DFT results

Calculations on LaCuI (P3̄m1) with r2SCAN+rVV10 yield a density of states at the Fermi level of 0.54 per eV per atom.
With r²SCAN, we obtain for poitevinite (CuSO₄·H₂O) a separation of the two highest valence bands in the VBM spin channel of 0.11 eV.